First-principles data

When NaCl-type zirconium monophosphide (compare: structure) is calculated with BEEF-vdW against the same structure, the BEEF-vdW excess energy over the more stable structure reported for the trial is 48 meV/atom.